We ran PET-OMAD-S (machine-learned potential) on AlTi₄Mo₅ [P4/mmm] and found that its cell volume V is 152.8 Å³, its number of formula units Z is 1 and its volume per atom is 15.28 Å³. We ran DFT-PBEsol on Ba₂AuAlO₄ [P4/mmm] and found that its cell volume V (Z = 1) is 122.7 Å³. When Ca₂Zn₄GaAl₃ [P-4m2] is calculated with DFT (r2SCAN), the cell volume V is 191.2 Å³, the number of formula units Z is 1 and the volume per atom is 19.12 Å³. When K2Mn(SeO3)2 [R-3m] is calculated with r2SCAN+U, the cell volume V (hexagonal axes) is 510.2 Å³, the number of atoms in the cell is 33 and the volume per atom is 15.46 Å³. When TaMoRu₃Co₃ [P-4m2] is calculated with DFT-PBEsol, the cell volume V (Z = 1) is 102.1 Å³ and the volume per atom is 12.76 Å³. We ran PBE+U on Li₆EuAl₆ [C2/m] and found that its cell volume V (Z = 2) is 470.6 Å³ and its volume per atom is 18.10 Å³. We ran r2SCAN+rVV10 on Bi₂S₅ [P2₁] and found that its cell volume V (Z = 2) is 338.1 Å³. We ran DFT-PBEsol on K2CaPbBr6 [Fm-3m] and found that its cell volume V (40 atoms) is 1515 Å³ and its volume per atom is 37.87 Å³. We ran DFT (r2SCAN) on Mn₂NiN [P6₃/mmc] and found that its cell volume V is 86.48 Å³ and its number of atoms in the cell is 8. When Mg₂AgInSe₄ [I-42m] is calculated with DFT (LDA), the cell volume V (Z = 2) is 414.4 Å³ and the volume per atom is 25.90 Å³. When Al4PAsSb2 [P3m1] is calculated with DFT-PBE, the cell volume V (8 atoms) is 207.7 Å³ and the volume per atom is 25.96 Å³. When Sr₂NCl [R-3m] is calculated with PBE+D3, the cell volume V (hexagonal axes, 12 atoms) is 276.2 Å³. When Sc₂HfNi₃ [Cmmm] is calculated with DFT (r2SCAN), the cell volume V (12 atoms) is 189.1 Å³ and the volume per atom is 15.76 Å³. When TaMoS₄ [P-6m2] is calculated with PBE+D3(BJ), the cell volume V is 108.3 Å³, the number of formula units Z is 1 and the volume per atom is 18.04 Å³. We ran r2SCAN+rVV10 on BiInSe [Pnma] and found that its cell volume V is 367.9 Å³ and its number of formula units Z is 4. When TaNbRu3 [Cmcm] is calculated with r2SCAN+D3(BJ)-ATM, the cell volume V (20 atoms) is 310.4 Å³. When AgCuGa2O4 [R-3m] is calculated with DFT (r2SCAN), the cell volume V (hexagonal axes, 24 atoms) is 274.3 Å³ and the volume per atom is 11.43 Å³. We ran DFT (r2SCAN) on Mn₃IrCu₈Te₂ [R-3m] and found that its cell volume V (hexagonal axes) is 780.4 Å³ and its number of formula units Z is 3. When BaGeAs₂ [I-42d] is calculated with DFT (r2SCAN), the cell volume V (Z = 4) is 455.9 Å³. When CaScBi [P4/nmm] is calculated with r2SCAN+rVV10, the cell volume V (6 atoms) is 170.2 Å³. When SrCuCoF7 [C2/c] is calculated with DFT (r2SCAN), the cell volume V (40 atoms) is 562.0 Å³. When Ca2Fe3O3S2 [P4/mmm] is calculated with DFT (r2SCAN), the cell volume V is 137.4 Å³ and the number of atoms in the cell is 10. When LuVMn₆O₁₂ [C2/m] is calculated with PBE+U, the cell volume V (Z = 2) is 429.2 Å³ and the volume per atom is 10.73 Å³. When ZnAl₂O₄ [Cmcm] is calculated with DFT-PBEsol, the cell volume V (28 atoms) is 243.4 Å³. When CaMgSi [P4/nmm] is calculated with hybrid DFT (HSE06), the cell volume V (Z = 2) is 140.0 Å³ and the volume per atom is 23.33 Å³. When TiW [Pm-3m] is calculated with DFT-PBE, the cell volume V (2 atoms) is 32.10 Å³. When CuSnBi [F-43m] is calculated with PET-OMat-S (machine-learned potential), the cell volume V (Z = 4) is 301.2 Å³. When Mo2AlN [P63/mmc] is calculated with PET-OMat-S (machine-learned potential), the cell volume V (8 atoms) is 102.8 Å³ and the volume per atom is 12.85 Å³. When rutile-type ZrO2 [P42/mnm] is calculated with DFT (r2SCAN), the cell volume V is 77.16 Å³, the number of formula units Z is 2 and the volume per atom is 12.86 Å³. We ran DFT-PBEsol on Zr4CN3 [Pm-3m] and found that its cell volume V is 96.16 Å³ and its number of atoms in the cell is 8. When CuAu-ordered AgInS₂ is calculated with r2SCAN+rVV10, the cell volume V (Z = 1) is 96.72 Å³. When V2PdAu2 [Immm] is calculated with DFT (r2SCAN), the cell volume V (Z = 2) is 157.5 Å³.